amorphous Se0.55Ge0.32As0.13 / r²SCAN+rVV10 (remark: a learned potential made the glass) / mean Born charge (As) 0.75 e / mean Born charge (Ge) 2.21 e / mean Born charge (Se) -1.41 e
amorphous Se0.45As0.36Ga0.19 / r²SCAN+rVV10 (remark: a learned potential made the glass) / mean Born charge (As) 0.69 e / mean Born charge (Ga) 2.54 e / mean Born charge (Se) -1.64 e
amorphous In0.5Sn0.27Ga0.14Al0.09O1.64 / r²SCAN+rVV10 (remark: a learned potential made the glass) / mean Born charge (Al) 2.83 e / mean Born charge (Ga) 3.02 e / mean Born charge (In) 3.28 e / mean Born charge (O) -2.07 e / mean Born charge (Sn) 3.97 e
amorphous Hf0.52Al0.32Zr0.16O1.84 / r²SCAN+rVV10 (remark: a learned potential made the glass) / mean Born charge (Al) 3.02 e / mean Born charge (Hf) 4.85 e / mean Born charge (O) -2.33 e / mean Born charge (Zr) 4.99 e
amorphous Al54Hf46 oxynitride with 44% N / r²SCAN+rVV10 (remark: a learned potential made the glass) / mean Born charge (Al) 2.85 e / mean Born charge (Hf) 4.55 e / mean Born charge (N) -2.85 e / mean Born charge (O) -2.35 e
amorphous Zn0.61Ga0.26W0.13O1.39 / r²SCAN+rVV10 (remark: a learned potential made the glass) / mean Born charge (Ga) 2.91 e / mean Born charge (O) -1.98 e / mean Born charge (W) 5.04 e / mean Born charge (Zn) 2.19 e
amorphous Sb41Te31Se28 / r²SCAN+rVV10 (remark: a learned potential made the glass) / mean Born charge (Sb) 3.47 e / mean Born charge (Se) -2.66 e / mean Born charge (Te) -2.22 e
amorphous Sn0.8Zr0.14Zn0.06O1.94 / r²SCAN+rVV10 (remark: a learned potential made the glass) / mean Born charge (O) -2.14 e / mean Born charge (Sn) 4.18 e / mean Born charge (Zn) 2.27 e / mean Born charge (Zr) 4.94 e
amorphous Ta0.52Al0.48O2.02 / r²SCAN+rVV10 (remark: a learned potential made the glass) / mean Born charge (Al) 3.11 e / mean Born charge (O) -2.17 e / mean Born charge (Ta) 5.50 e
amorphous InZnOx (In:Zn = 91:9) / r²SCAN+rVV10 (remark: a learned potential made the glass) / mean Born charge (In) 3.25 e / mean Born charge (O) -2.17 e / mean Born charge (Zn) 2.14 e